r²SCAN+rVV10 shifted to the HSE06 gap run on C₁₂H₁₀MnN₄O₁₀ (space group C2/c, monoclinic) finished: onset of direct absorption at 1 per μm = 3.14 eV, calculated onset above band gap = 0.29 eV, onset of direct absorption at 10 per μm = 4.54 eV, direct absorption at 589 nm = 0.00 per μm, efficiency of an ideal solar cell 0.5 μm thick by direct absorption = 2.3 %
r²SCAN+rVV10 shifted to the HSE06 gap run on Gd1 I2 La1 O2 (space group P4mm, tetragonal) finished: onset of direct absorption at 1 per μm = 4.60 eV, calculated onset above band gap = 0.09 eV, onset of direct absorption at 10 per μm = 5.01 eV, direct absorption at 589 nm = 0.00 per μm, efficiency of an ideal solar cell 0.5 μm thick by direct absorption = 0.0 %
r²SCAN shifted to the HSE06 gap run on In1 O3 Y1 (space group Pnma, orthorhombic) finished: onset of direct absorption at 1 per μm = 4.74 eV, calculated onset above band gap = 0.46 eV, onset of direct absorption at 10 per μm = 5.41 eV, direct absorption at 589 nm = 0.00 per μm, efficiency of an ideal solar cell 0.5 μm thick by direct absorption = 0.0 %
r²SCAN shifted to the HSE06 gap run on Ca₂(SO₃)₂·H₂O (space group Pbcn, orthorhombic) finished: onset of direct absorption at 1 per μm = 6.93 eV, calculated onset above band gap = 0.18 eV, onset of direct absorption at 10 per μm = 7.01 eV, direct absorption at 589 nm = 0.00 per μm, efficiency of an ideal solar cell 0.5 μm thick by direct absorption = 0.0 %
r²SCAN+rVV10 shifted to the HSE06 gap run on C11H10N4O (space group Aea2) finished: onset of direct absorption at 1 per μm = 4.17 eV, calculated onset above band gap = 0.02 eV, onset of direct absorption at 10 per μm = 4.22 eV, direct absorption at 589 nm = 0.00 per μm, efficiency of an ideal solar cell 0.5 μm thick by direct absorption = 0.0 %
r²SCAN shifted to the HSE06 gap run on Ge1 O6 Ta2 (space group Cc, monoclinic) finished: onset of direct absorption at 1 per μm = 3.37 eV, calculated onset above band gap = 0.04 eV, onset of direct absorption at 10 per μm = 3.75 eV, direct absorption at 589 nm = 0.00 per μm, efficiency of an ideal solar cell 0.5 μm thick by direct absorption = 1.8 %
r²SCAN+rVV10 shifted to the HSE06 gap run on K2ThSeS2 (space group C2/m) finished: onset of direct absorption at 1 per μm = 3.81 eV, calculated onset above band gap = 0.15 eV, onset of direct absorption at 10 per μm = 4.08 eV, direct absorption at 589 nm = 0.00 per μm, efficiency of an ideal solar cell 0.5 μm thick by direct absorption = 0.3 %
r²SCAN+rVV10 shifted to the HSE06 gap run on LiNpBr5 (space group C2/c) finished: onset of direct absorption at 1 per μm = 3.12 eV, calculated onset above band gap = 0.24 eV, onset of direct absorption at 10 per μm = 3.51 eV, direct absorption at 589 nm = 0.00 per μm, efficiency of an ideal solar cell 0.5 μm thick by direct absorption = 3.3 %
r²SCAN+rVV10 shifted to the HSE06 gap run on Cs3PaCl7 (space group Cm) finished: onset of direct absorption at 1 per μm = 4.91 eV, calculated onset above band gap = 1.62 eV, onset of direct absorption at 10 per μm = 6.02 eV, direct absorption at 589 nm = 0.00 per μm, efficiency of an ideal solar cell 0.5 μm thick by direct absorption = 0.2 %
r²SCAN+rVV10 shifted to the HSE06 gap run on Li1 Rb1 S3 Th1 (space group Cmcm, orthorhombic) finished: onset of direct absorption at 1 per μm = 4.02 eV, calculated onset above band gap = 0.27 eV, onset of direct absorption at 10 per μm = 4.25 eV, direct absorption at 589 nm = 0.00 per μm, efficiency of an ideal solar cell 0.5 μm thick by direct absorption = 0.0 %
r²SCAN shifted to the HSE06 gap run on Br1 F2 K1 O2 (space group Cmcm, orthorhombic) finished: onset of direct absorption at 1 per μm = 6.11 eV, calculated onset above band gap = 0.14 eV, onset of direct absorption at 10 per μm = 6.15 eV, direct absorption at 589 nm = 0.00 per μm, efficiency of an ideal solar cell 0.5 μm thick by direct absorption = 0.0 %
r²SCAN shifted to the HSE06 gap run on B1 Cd1 H1 O3 (space group P2₁/c, monoclinic) finished: onset of direct absorption at 1 per μm = 5.46 eV, calculated onset above band gap = 0.87 eV, onset of direct absorption at 10 per μm = 6.28 eV, direct absorption at 589 nm = 0.00 per μm, efficiency of an ideal solar cell 0.5 μm thick by direct absorption = 0.0 %
r²SCAN+rVV10 shifted to the HSE06 gap run on C₇H₁₅B₁₀N (space group P1̄, triclinic) finished: onset of direct absorption at 1 per μm = 5.35 eV, calculated onset above band gap = 0.06 eV, onset of direct absorption at 10 per μm = 5.77 eV, direct absorption at 589 nm = 0.00 per μm, efficiency of an ideal solar cell 0.5 μm thick by direct absorption = 0.0 %